| Crystal | Space group | System | Functional | Remark | Result | experiment |
|---|---|---|---|---|---|---|
| geikielite (magnesium titanium trioxide) | #148 | under uniaxial strain of -3.6% in the [1-100] direction | r2SCAN+D3(BJ) | - | mean electronic relative permittivity 4.374; long-wavelength refractive index (mean over directions) 2.091 | unstrained MgTiO3 (geikielite (hexagonal), R-3): refractive index 2.19 (mean index) |
| TiSi2C3 | P3m1 | - | PBEsol | doubtful | mean electronic relative permittivity 11.48; long-wavelength refractive index (mean over directions) 3.389 | - |
| NaBeP | #194 | - | PBEsol | - | mean electronic relative permittivity 7.546; long-wavelength refractive index (mean over directions) 2.747 | - |
| GaBP2 | #8 | - | r2SCAN+D3(BJ) | - | mean electronic relative permittivity 9.717; long-wavelength refractive index (mean over directions) 3.117 | - |
| NaLi2AcP2 | #164 | - | LDA | doubtful | mean electronic relative permittivity 10.59; long-wavelength refractive index (mean over directions) 3.254 | - |
| Hf2TiSiO8 | #35 | - | PBEsol | - | mean electronic relative permittivity 5.246; long-wavelength refractive index (mean over directions) 2.291 | - |
| LaYSc2Ge2O10 | #5 | - | r2SCAN | - | mean electronic relative permittivity 3.825; long-wavelength refractive index (mean over directions) 1.956 | - |
| Ba3Ta2O8 | #166 | - | PBEsol | - | mean electronic relative permittivity 3.776; long-wavelength refractive index (mean over directions) 1.943; birefringence (extraordinary less ordinary index) 0.036 | - |
| BeZnTe2 | Pmc21 | - | PBEsol | - | mean electronic relative permittivity 8.151; long-wavelength refractive index (mean over directions) 2.855 | - |
| K2PdH2 | #139 | - | PBEsol | doubtful | mean electronic relative permittivity 6.218; long-wavelength refractive index (mean over directions) 2.494 | - |
| Sr4YSc7O16 | Pm | - | PBEsol | - | mean electronic relative permittivity 4.542; long-wavelength refractive index (mean over directions) 2.131 | - |
| zinc carbodiimide (ZnCN2) | #166 | - | PBEsol | - | mean electronic relative permittivity 4.975; mean lattice thermal conductivity at 300 K 5.018 W/(m K); lattice thermal conductivity across the c axis at 300 K 4.189 W/(m K); lattice thermal conductivity along the c axis at 300 K 6.674 W/(m K); mean lattice thermal conductivity at 300 K with a single isotope of each element 5.051 W/(m K); long-wavelength refractive index (mean over directions) 2.230 | - |
| Be4SO3 | #215 | - | AM05 | - | mean electronic relative permittivity 3.919; long-wavelength refractive index (mean over directions) 1.980; birefringence (extraordinary less ordinary index) 0.000 | - |
| Sr2AsBr | C2/m | - | PBEsol | - | mean electronic relative permittivity 6.062; long-wavelength refractive index (mean over directions) 2.462 | - |
| NaLuBi2O6 | #146 | - | AK13 | doubtful | mean electronic relative permittivity 5.673; long-wavelength refractive index (mean over directions) 2.382 | - |
| Li2HgBr4 | #121 | at a pressure of 1 GPa | LDA | - | mean electronic relative permittivity 3.827; long-wavelength refractive index (mean over directions) 1.956; birefringence (extraordinary less ordinary index) -0.012 | - |
| PbTi2SnO6 | #38 | +2.4% biaxial strain parallel to (001) | PBEsol | doubtful | mean electronic relative permittivity 7.154; long-wavelength refractive index (mean over directions) 2.675 | - |
| NaAlTe2 | #115 | - | PBEsol | doubtful | mean electronic relative permittivity 5.667; long-wavelength refractive index (mean over directions) 2.381 | - |
| Ba3PCl3 | #221 | - | PBEsol | doubtful | mean electronic relative permittivity 5.171; long-wavelength refractive index (mean over directions) 2.274 | - |
| ordered In0.5Ga0.5Se | #11 | - | HLE16 | doubtful | mean electronic relative permittivity 6.304; long-wavelength refractive index (mean over directions) 2.511 | - |
| ordered ZnS0.75Te0.25 | #8 | - | r2SCAN | - | mean electronic relative permittivity 6.030; long-wavelength refractive index (mean over directions) 2.456 | - |
| BeCd2Zn2Te5 | #160 | - | PBEsol | doubtful | mean electronic relative permittivity 8.763; long-wavelength refractive index (mean over directions) 2.960 | - |
| Cd2Be2SSe3 | #156 | - | PBEsol | doubtful | mean electronic relative permittivity 6.691; long-wavelength refractive index (mean over directions) 2.587 | - |
| SrNiCl6 | #148 | - | PBEsol | doubtful | mean electronic relative permittivity 7.170; long-wavelength refractive index (mean over directions) 2.678 | - |